{"formula": "SrPd4CuIn2", "sg": "R-3m", "xc": "r2SCAN", "plasma frequency [eV]": 5.65, "rms Fermi velocity [×10⁵ m/s]": 7.23, "resistivity times mean free path [×10⁻¹⁶ Ω m²]": 12.0, "lowest plasma frequency [eV]": 4.00, "highest plasma frequency [eV]": 6.32, "resistivity times mean free path along best axis [×10⁻¹⁶ Ω m²]": 9.59}
{"formula": "Hf5Ge3", "sg": "P6_3/mcm, No. 193", "case": "V_Ge^{0} defect, Ge-rich conditions", "xc": "r2SCAN", "unrelaxed formation energy [eV]": 4.27}
{"formula": "SrCu2Ge2", "sg": "I4/mmm, No. 139", "xc": "r2SCAN", "permittivity at 633 nm (ε1)": 3.2, "permittivity at 633 nm (ε2)": 8.5}
{"formula": "C14H16CoO9", "sg": "P-1, No. 2", "xc": "r2SCAN+rVV10", "exfoliation energy [meV/Å²]": 20.7, "exfoliation energy [meV/atom]": 34, "layer ionisation energy [eV]": 4.52, "layer electron affinity [eV]": 3.17}
{"formula": "NH4Sb(PO4)F·H2O", "sg": "P-1, No. 2", "xc": "r2SCAN+rVV10", "electrons per atom (filled shells, F 2p)": 5.6, "band centre from the valence band top (filled shells, F 2p) [eV]": -4.15}
{"formula": "Pt5B2", "sg": "C2/c, No. 15", "xc": "r2SCAN", "reflectance (450 nm) [%]": 48, "reflectance (550 nm) [%]": 55, "reflectance (633 nm) [%]": 59, "reflectance (650 nm) [%]": 59}
{"formula": "Mg2SbN3", "sg": "C2/m, No. 12", "case": "temperature: 600, bands: hse06, carriers: holes, doping: 19", "xc": "r2SCAN's bands fitted to HSE06's (with spin-orbit coupling)", "band gap of the bands used, in HSE06 with spin-orbit coupling [eV]": 3.62}
{"formula": "Y3ZnIn2", "sg": "P4/mmm", "xc": "r2SCAN", "electrons per atom (filled shells, Y 4d)": 2.2, "band centre from the Fermi level (filled shells, Y 4d) [eV]": -1.87, "electrons per atom (filled shells, Zn 3d)": 9.9, "band centre from the Fermi level (filled shells, Zn 3d) [eV]": -7.26, "electrons per atom (filled shells, In 5s)": 1.2, "band centre from the Fermi level (filled shells, In 5s) [eV]": -5.83}
{"formula": "SnSiO4", "sg": "I-42m, No. 121", "xc": "r2SCAN+rVV10", "energy of formation [eV per atom]": -2.19}
{"formula": "Sr4Ag3Sn", "sg": "Pmm2, No. 25", "xc": "r2SCAN", "bulk modulus [GPa]": 31}
{"formula": "Ti2VC2", "sg": "R-3m", "xc": "r2SCAN", "remark": "the magnetic order is undecided", "largest atomic moment [μB]": 0.15, "magnetisation [T]": 0.14, "size of the spin polarisation at Fermi level [%]": 17, "lead of parallel spins over the best other order [meV per magnetic atom]": 3}
{"formula": "CrSiTe3", "sg": "R-3", "case": "at 300 K", "xc": "r2SCAN+rVV10", "lattice thermal conductivity within one 100 nm grain (a) [W/(m K)]": 7.7, "lattice thermal conductivity within one 100 nm grain (b) [W/(m K)]": 7.7, "lattice thermal conductivity within one 100 nm grain (c) [W/(m K)]": 0.72}
{"formula": "Ba2CdAs2", "sg": "Cmc2_1, No. 36", "case": "(150) facet", "xc": "r2SCAN", "surface energy [J/m²]": 0.61}
{"formula": "Ag2SnGeS4", "sg": "Pmn21", "case": "N on S's site, site 2a at 0 0.66 0.61", "xc": "r2SCAN with HSE06 band edges", "transition level above valence band (0/-1) [eV]": 0.35, "transition level below conduction band (0/-1) [eV]": 1.84}
{"formula": "Ca2RhPd3Ga4", "sg": "P-4m2, No. 115", "xc": "r2SCAN", "states at the Fermi level [per eV per atom]": 0.38}
{"formula": "Ti6SiAs2", "sg": "P-62m", "xc": "r2SCAN", "reflectance (450 nm) [%]": 43, "reflectance (550 nm) [%]": 48, "reflectance (633 nm) [%]": 64, "reflectance (650 nm) [%]": 63}
{"formula": "NdRh3C", "sg": "Pm-3m, No. 221", "case": "n-type carriers", "xc": "r2SCAN with spin–orbit coupling", "remark": "The undoped crystal's own electrons and holes change the coefficient by 10 μV/K or more up to 10²¹ per cm³ at 300 K, up to 10²¹ at 600 K and up to 10²¹ at 900 K, and the second set's often at heavier doping and lower temperature too. Those values hang on the overlap, and on giving electrons and holes the same relaxation time. r2SCAN can close a real gap. In the DFT code and without spin-orbit coupling, HSE06 gives these bands no gap", "highest power factor over relaxation time (300 K) [×10¹⁰ W/(m K² s)]": 0.72, "highest power factor over relaxation time (600 K) [×10¹⁰ W/(m K² s)]": 3.0, "highest power factor over relaxation time (900 K) [×10¹⁰ W/(m K² s)]": 6.1}
{"formula": "Pb2Zn3Se4Te", "sg": "R3m, No. 160", "xc": "TASK", "calculated smallest direct gap [eV]": 1.453}
{"formula": "MgSr2Zn", "sg": "P4/mmm, No. 123", "xc": "vdW-DF2", "remark": "without LO-TO splitting", "top optical phonon [cm⁻¹]": 152}
{"formula": "CsHgAsO4", "sg": "P-1, No. 2", "xc": "r2SCAN with spin–orbit coupling", "r2SCAN gap with the coupling [eV]": 2.43}
{"formula": "LuAgMo2O8", "sg": "P-3m1, No. 164", "case": "at 15 GPa", "xc": "r2SCAN+SOC", "volume [Å³ per atom]": 13.8}
{"formula": "TiTa5Nb2", "sg": "I4/mmm, No. 139", "xc": "r2SCAN", "unscreened plasma energy of free electrons [eV]": 7.34, "least unscreened plasma energy over polarisations [eV]": 7.28, "lowest plasmon [eV]": 13.86, "plasmonic quality −ε1/ε2 at 633 nm": 0.57, "sunlight absorbed by an opaque piece [%]": 32, "daylight through a 10 nm film [%]": 40}
{"formula": "MgHfSb", "sg": "P4/nmm", "xc": "r2SCAN", "mean Bader basin volume (Mg) [Å³]": 6.9, "mean Bader basin volume (Hf) [Å³]": 20.6, "mean Bader basin volume (Sb) [Å³]": 40.6}
{"formula": "La2Cu2O2TeS", "sg": "P4mm, No. 99", "xc": "r2SCAN", "remark": "signs depend on the cell's orientation", "second-harmonic coefficient (d33) [pm/V]": -4.22, "second-harmonic coefficient (d31) [pm/V]": 2.13}
{"formula": "Hf3Ni", "sg": "Cmcm", "xc": "r2SCAN", "interband ε2 (3 eV)": 16, "interband ε2 (5 eV)": 8.2}
{"formula": "Mg(ClO4)2·2H2O", "sg": "C2/m, No. 12", "xc": "r2SCAN+rVV10 shifted to the HSE06 gap", "refractive index at 589 nm (at 41° from a)": 1.56, "refractive index at 589 nm (along b)": 1.57, "refractive index at 589 nm (at 23° from c)": 1.58}
{"formula": "amorphous Ge27As22Se51", "xc": "r2SCAN+rVV10", "remark": "a learned potential made the glass", "electronic dielectric constant": 8.63, "static dielectric constant": 12.6}
{"formula": "Pd2Si", "sg": "Fm-3m", "xc": "PBEsol", "density of states within about 0.4 eV of the Fermi level [states/eV per atom]": 0.479, "highest zone-centre vibration of the computed cell [cm⁻¹]": 327.7}
{"formula": "Gd2(C2O4)(HPO3)2·4H2O", "sg": "P-1, No. 2", "xc": "r2SCAN", "elastic constant (C45) [GPa]": -3.7, "elastic constant (C46) [GPa]": 0.4, "elastic constant (C56) [GPa]": 1.6}
{"formula": "GeTe2", "sg": "I-42d, No. 122", "case": "at a temperature of 600 K", "xc": "r2SCAN+rVV10", "frequency below which heat is carried in 100 nm grains (50%) [cm-1]": 31, "frequency below which heat is carried in 100 nm grains (90%) [cm-1]": 83}
{"formula": "amorphous Sn33.33O66.67 (at.%)", "case": "F_i defect, site-averaged", "xc": "HSE06", "remark": "this method failed its lab check; a learned potential made the glass", "transition level above valence band (0/-1) [eV]": 1.12, "transition level below conduction band (0/-1) [eV]": 1.19}
{"formula": "V2CoPtH", "sg": "P4/mmm", "xc": "r2SCAN", "interband ε2 (3 eV)": 21, "interband ε2 (5 eV)": 6.7}